Simulation summary

crystal	symmetry	system	functional	remark	result
wurtzite AlN	-	Ga incorporated on the Al sublattice adjacent to Be incorporated on the Al sublattice	r2SCAN meta-GGA	-	E_b for (Be(Al)-Ga(Al))[0] from Be(Al)[0] + Ga(Al)[0] (energy released on pairing) 0.02 eV; E_b for (Be(Al)-Ga(Al))[-] from Be(Al)[-] + Ga(Al)[0] (energy released on pairing) 0.04 eV
wurtzite GaN	P63mc	As on N's site next to interstitial F	HSE06 hybrid DFT	As_N–F_i can rearrange into a lower defect; the host may rearrange around As_N–F_i(+3); F_i can rearrange into a lower defect	E_b for Fermi energy at the valence band edge (energy released on pairing) 2.71 eV
monoclinic HfO₂	P2₁/c, #14	Cu interstitial defect adjacent to N incorporated on the O sublattice	HSE06 hybrid DFT	the host may rearrange around N_O–Cu_i(+6); N_O–Cu_i(+6) may not be converged	E_b for (N(O)-Cuᵢ)[6+] from N(O)[4+] + Cuᵢ[2+] (energy released on pairing) -1.53 eV
HfZrO4	Pc	La on Zr's site next to Mg on Hf's site, an ordered alloy	HSE06 hybrid DFT	the host may rearrange around La_Zr–Mg_Hf(+2); the host may rearrange around La_Zr(+2); the host may rearrange around Mg_Hf(+1); a lower state of Mg_Hf(+1) may be missing	E_b for Fermi level at the host's own trapped hole's level (energy released on pairing) 1.05 eV